At the DFT-r2SCAN level, LaPd2Ga5 [Immm] shows a density of states at the Fermi level of 0.29 per eV per atom.
At the r²SCAN+rVV10 level, monoclinic La4Bi2N [P21/m] shows a density of states at the Fermi level of 0.58 per eV per atom.
According to DFT-r2SCAN, tetragonal VMn4Al3 [P4/mmm] has a density of states at the Fermi level of 0.45 per eV per atom.
At the DFT-r2SCAN level, cubic Cs4KHg3F12 [Im-3m] shows a density of states at the Fermi level of 0.30 per eV per atom.
According to DFT-r2SCAN, hexagonal CaGa2 [P63/mmc] has a density of states at the Fermi level of 0.092 per eV per atom.
According to DFT-r2SCAN, Ce2Ir5B2 [R-3m] has a density of states at the Fermi level of 0.57 per eV per atom.
According to DFT-r2SCAN, MgCu [R-3m] has a density of states at the Fermi level of 0.44 per eV per atom.
At the DFT-r2SCAN level, LaRh2Zn2 [I4/mmm] shows a density of states at the Fermi level of 0.35 per eV per atom.
At the DFT-r2SCAN level, half-Heusler MnPtSb shows a density of states at the Fermi level of 0.30 per eV per atom.
At the DFT-r2SCAN level, tetragonal Ti2NiRh2CuAl2 [P-4m2] shows a density of states at the Fermi level of 0.41 per eV per atom.
At the DFT-r2SCAN level, orthorhombic Zr3Cu4Ge4 [Immm] shows a density of states at the Fermi level of 0.44 per eV per atom.
At the DFT-r2SCAN level, tetragonal Ni7AlP2 [I4/mmm] shows a density of states at the Fermi level of 0.47 per eV per atom.
According to DFT-r2SCAN, hexagonal Y3Mg3IrZn2 [P-62m] has a density of states at the Fermi level of 1.02 per eV per atom.
According to DFT-r2SCAN, Sr2Zn12Al5 [R-3m] has a density of states at the Fermi level of 0.23 per eV per atom.
At the DFT-r2SCAN level, SrPd2GaAl [P4/nmm] shows a density of states at the Fermi level of 0.46 per eV per atom.
According to r²SCAN+rVV10, rock-salt ErBi has a density of states at the Fermi level of 0.12 per eV per atom.
According to DFT-r2SCAN, hexagonal YPt3Al2 [P63/mmc] has a density of states at the Fermi level of 0.27 per eV per atom.
According to DFT-r2SCAN, cubic RhCuZn2 [Fm-3m] has a density of states at the Fermi level of 0.39 per eV per atom.
According to DFT-r2SCAN, TiNb14Cr [Cmmm] has a density of states at the Fermi level of 1.18 per eV per atom.
According to DFT-r2SCAN, HoNiGe [Pnma] has a density of states at the Fermi level of 0.54 per eV per atom.
At the DFT-r2SCAN level, orthorhombic YAg5Zn7 [Imm2] shows a density of states at the Fermi level of 0.41 per eV per atom.
According to DFT-r2SCAN, hexagonal BaAg4In6 [P-6m2] has a density of states at the Fermi level of 0.35 per eV per atom.
At the r²SCAN+rVV10 level, monoclinic Sc4Te4Se [C2/m] shows a density of states at the Fermi level of 0.44 per eV per atom.
At the DFT-r2SCAN level, ScNb3Sn2C2 [P3m1] shows a density of states at the Fermi level of 0.40 per eV per atom.